| Compound | Symmetry | Case | Method | Remark | Result | lab value |
|---|---|---|---|---|---|---|
| rhombohedral Y3Ir8In | R3m | - | r2SCAN | - | formation energy -0.66 eV/atom | - |
| orthorhombic mercury(II) selenide (HgSe) | Pnma | - | r2SCAN+rVV10, without spin-orbit coupling, over all directions | - | electron effective mass 0.28 m_e | HgSe (zinc blende, F-43m): electron mass 0.03 m_e |
| Ni3ZrS3 | R-3 | - | r2SCAN | - | PDOS(EF) of nickel 3d orbitals per eV per atom of Ni 0.34; PDOS(EF) of zirconium 4d orbitals per eV per atom of Zr 0.16; PDOS(EF) of sulfur 3p orbitals per eV per atom of S 0.12 | - |
| Ca4Cr3VO16 | C222 | - | r2SCAN+U | - | mean atomic volume 13.8 Å3/atom | - |
| rhombohedral Rb2CdP2O6 | R-3m | - | r2SCAN | - | me* (∥ ab) 0.54 m_e; effective electron mass in the c direction 0.41 m_e | - |
| triclinic C20H24N2O6 | P-1 | - | r2SCAN+rVV10 | - | mean atomic volume 8.7 Å3/atom | - |
| hexagonal SnSeS | P6_3mc | at a temperature of 300 K | r2SCAN+rVV10 | - | median speed of the phonons responsible for heat conduction along the easiest heat-flow direction 2.2 km/s; median τph (heat carriers, highest-κ direction) 12 ps | - |
| Si–B–N–H glass (10 at.% Si, 52 at.% B, 21 at.% N and 17 at.% H, mass density 1.729 g cm⁻³) | - | - | r2SCAN+rVV10 | a learned potential made the glass | scalar pressure P -2.4 GPa | - |
| GaB3N3As | P3m1 | - | GFN1-xTB (tight binding) | without LO-TO splitting | ω_max(Γ) 992 cm-1 | - |
| rhombohedral MgLa2HfO6 | R-3 | - | r2SCAN | - | wavenumber of the lowest-lying optical phonon at the Brillouin zone centre (negative if imaginary) -43.25 cm-1; mean high-frequency relative permittivity 4.388; polarization-averaged long-wavelength refractive index 2.095; extraordinary minus ordinary refractive index -0.095 | - |
| hexagonal Y3Cu2Ag3 | P-62m | - | r2SCAN | - | width of the photon-energy range with hyperbolic dispersion 0.00 eV; mean ε2 over 800–2500 nm (interband only, no Drude term) 44 | - |
| monoclinic K2Na2IrO4 | P2_1/c | - | r2SCAN | - | elastic stiffness constant C46 1.1 GPa | - |
| CrPa4O10 | P-1 | - | r2SCAN | - | Cr–O nearest-neighbor distance 2.16 Å; Pa–O nearest-neighbor distance 2.21 Å | - |
| monoclinic Hf2Sb3Te | Cm | - | r2SCAN | - | theoretical density 9.44 g/cm3; energy relative to competing phases 27 meV atom⁻¹; cohesive energy Ec 4.35 eV/atom; density of states at the Fermi level 0.40 per eV per atom | - |
| tetragonal WAg2Ni | P4/mmm | - | PET-OMat-S (machine-learned potential) | - | wavenumber of the lowest-lying optical phonon at the Brillouin zone centre (negative if imaginary) 51.18 cm-1 | - |
| monoclinic Sr2Ag(AsO4)2 | C2/m | - | r2SCAN | - | elastic stiffness constant C44 -1.4 GPa; elastic stiffness constant C55 24.6 GPa; elastic stiffness constant C66 21.6 GPa; elastic stiffness constant C15 -0.8 GPa; elastic stiffness constant C25 5.3 GPa; elastic stiffness constant C35 -10.4 GPa | - |